DFT results

Compound, Symmetry, Case, Theory, Remark, Result
Sc2CrC3, Pbam, -, DFT-r2SCAN, -, interband ε2 (3 eV) 9.0; interband ε2 (5 eV) 9.2
CdAg2SiTe2Se2, "C2, monoclinic", -, r2SCAN + spin-orbit coupling, "The undoped crystal's own electrons and holes change the coefficient by 10 μV/K or more up to 10¹⁹ per cm³ at 900 K, and the second set's often at heavier doping and lower temperature too. Those values hang on the gap, and on giving electrons and holes the same relaxation time. r2SCAN usually makes a gap too narrow. HSE06 gives these bands a gap of 1.18 eV", "undoped Seebeck coefficient (best conducting, 600 K) -417 μV/K; undoped Seebeck coefficient (best conducting, 900 K) -276 μV/K; undoped Seebeck coefficient (second, 600 K) -440 μV/K; undoped Seebeck coefficient (second, 900 K) -295 μV/K; undoped Seebeck coefficient (third, 600 K) -492 μV/K; undoped Seebeck coefficient (third, 900 K) -335 μV/K"
ScRb2Si4O10F, "I4/m, tetragonal", n-type conduction, HSE06 + spin-orbit coupling, -, Seebeck coefficient at 600 K (doping 1e+18 per cm³) -510 μV/K; Seebeck coefficient at 600 K (doping 1e+19 per cm³) -315 μV/K; Seebeck coefficient at 600 K (doping 1e+20 per cm³) -156 μV/K
Cu4Pd3Ni, "P4/mmm, tetragonal", -, r2SCAN + spin-orbit coupling, -, spin magnetisation 0.08 T
Cs4BeSb2, R-3m, -, DFT-PBEsol, -, lowest optical phonon at the zone centre (negative if imaginary) 24.75 cm⁻¹; mean electronic relative permittivity 5.203; long-wavelength refractive index (mean over directions) 2.281
Mn2TlCs3Br8, "P-3m1, trigonal", -, r2SCAN+U+rVV10, -, distance to the next valence band of its spin 0.25 eV
IrRh5Hf4, "C2/m, monoclinic", -, DFT-r2SCAN, -, elastic constant (C11) 309 GPa; elastic constant (C12) 161 GPa; elastic constant (C13) 146 GPa; elastic constant (C22) 301 GPa; elastic constant (C23) 183 GPa; elastic constant (C33) 324 GPa
glassy Ni0.5W0.12B0.38, -, -, DFT-r2SCAN, a learned potential made the glass, harmonic heat capacity (500 K) 0.412 J/(g K); harmonic heat capacity (600 K) 0.423 J/(g K)
orthorhombic Cu2BaS2, -, "neutral missing S atom (v(S)) (site 1 of 2), 40-atom host supercell, chemical potentials taken from the elemental phases", BEEF-vdW, doubtful: it includes the strain energy of another functional's geometry, defect formation energy 2.90 eV
Cu2RuTi3, "P4/mmm, tetragonal", -, DFT-r2SCAN, -, states at the Fermi level 0.60 per eV per atom
MoSc2K3O6, "C2/m, monoclinic", -, r2SCAN+U, -, nearest neighbours (Sc–O) 2.14 Å; nearest neighbours (Mo–O) 2.18 Å; nearest neighbours (K–O) 2.68 Å
HgLiCsTe2, "I-4m2, tetragonal", -, DFT (LDA), doubtful, mean electronic relative permittivity 8.051; long-wavelength refractive index (mean over directions) 2.837
C8H12ClN3O, P-1, -, r2SCAN+rVV10, -, quadrupole coupling size (Cl) 6.30 MHz; highest NQR line (Cl) 3.19 MHz
KEuS2, R-3m, -, r2SCAN+rVV10, -, field gradient Vzz (K) -1.45 ×10²¹ V/m²; field gradient's asymmetry (K) 0.00; quadrupole coupling size (K) 2.12 MHz; highest NQR line (K) 1.06 MHz; field gradient Vzz (S) 1.52 ×10²¹ V/m²; field gradient's asymmetry (S) 0.00
Cu3SrO4, "P4/mmm, tetragonal", -, PBEsol+DMFT, -, largest lasting moment of a d shell in the paramagnet 0.812 μB; largest instantaneous moment of a d shell 0.929 μB
AgRhSr4, "C2/c, monoclinic", "(010)-oriented surface, slab thickness = 14.4 Å", DFT-HSE06, doubtful: it includes the strain energy of another functional's geometry, surface energy 0.37 J/m²
beta-Rb2CO3, Pnma, -, r2SCAN shifted to the HSE06 gap, -, refractive index at long wavelengths 1.53; electronic permittivity 2.35; refractive index at 589 nm 1.55; birefringence at long wavelengths 0.082; birefringence at 589 nm 0.087; Abbe number 65
Ge0.26S0.74 glass, -, -, r2SCAN+rVV10, a learned potential made the glass, density 2.50 g/cm³
WZn3N4, "Pmn21, orthorhombic", "Al substituting for Zn (Al(Zn)), crystallographic site 4b, atomic coordinates (0.25, 0.33, 0.5)", r2SCAN with HSE06 band edges, further charges may be stable, zero phonon line (hole capture at charge 0) 3.31 eV; relaxation energy (hole capture at charge 0) 0.43 eV; mean phonon energy (hole capture at charge 0) 89 meV; lower bound on the Huang Rhys factor (hole capture at charge 0) 4.8; classical barrier to nonradiative capture (hole capture at charge 0) 4.83 eV; emission peak if radiative (hole capture at charge 0) 2.88 eV
C5H3ClN2O2, "P1, triclinic", -, HSE06+D3(BJ), -, calculated band gap 3.81 eV
Sc3SiN, "Pm-3m, cubic", -, DFT-r2SCAN, "metallic, and in good metals electrons carry most of the heat", bulk over shear modulus 1.36; longitudinal sound speed 8.27 km/s; transverse sound speed 5.04 km/s; mean sound speed 5.56 km/s; Debye temperature 654 K; minimum lattice thermal conductivity 1.6 W/(m K)
NbTeSe4, "C2/c, monoclinic", -, DFT-HSE06, -, calculated band gap 0.00 eV
SrAl4O7 (strontium dialuminate), "Pmn21, orthorhombic", "(100)-oriented surface, outermost layer Al, subsurface 2 O, from the bulk band edges", DFT-r2SCAN, -, surface electron affinity 2.36 eV
SnTe3O8, Ia-3, "interstitial H, in the growth that favours it most", r2SCAN with HSE06 band edges, -, formation energy with Fermi level at valence band top (charge +1) -2.19 eV; formation energy with Fermi level at valence band top (charge -1) 5.42 eV
ScPt6Zn5, Cmmm, -, DFT-r2SCAN, -, plasma frequency 5.61 eV; rms Fermi velocity 8.46 ×10⁵ m/s; resistivity times mean free path 14.1 ×10⁻¹⁶ Ω m²; lowest plasma frequency 4.50 eV; highest plasma frequency 6.99 eV; resistivity times mean free path along best axis 9.26 ×10⁻¹⁶ Ω m²
MnMg2SbO6, "P1, triclinic", -, r2SCAN+U, -, elastic constant (C44) 85.1 GPa; elastic constant (C55) 96.5 GPa; elastic constant (C66) 98.4 GPa; elastic constant (C14) 4.3 GPa; elastic constant (C15) -1.8 GPa; elastic constant (C16) 16.2 GPa
Cd0.375Zn0.625S, P63mc, random alloy, DFT-HSE06, -, calculated band gap 2.85 eV
Ta2Al3Co3, C222, -, DFT-r2SCAN, doubtful, density of states within about 0.4 eV of the Fermi level 0.639 states/eV per atom; spin polarisation near the Fermi level 10.13 %; highest zone-centre vibration of the computed cell 400.8 cm⁻¹; largest spin moment on one atom 1.524 μB
EuLi2GeSe3S, "Cm, monoclinic", -, DFT-r2SCAN, -, electron density of states mass 0.48 m_e; effective density of conduction states at 300 K 8.4e+18 per cm³; distance to the next conduction band of its spin 1.10 eV; hole density of states mass 37 m_e; effective density of valence states at 300 K 5.5e+21 per cm³; distance to the next valence band of its spin 0.00 eV
BiPd12Hf3, "P4/mmm, tetragonal", -, DFT-r2SCAN, -, colour CIELAB (L*) 81; colour CIELAB (a*) -1; colour CIELAB (b*) -3; colour CIELAB (C*) 3
AlMg2LiTe4, "I-42m, tetragonal", under 1.5 GPa pressure, DFT-PBEsol, -, lowest optical phonon at the zone centre (negative if imaginary) 42.59 cm⁻¹; mean electronic relative permittivity 5.955; long-wavelength refractive index (mean over directions) 2.440; birefringence (extraordinary less ordinary index) 0.028
BaAg2In2, C2/c, -, DFT-r2SCAN, -, states at the Fermi level 0.55 per eV per atom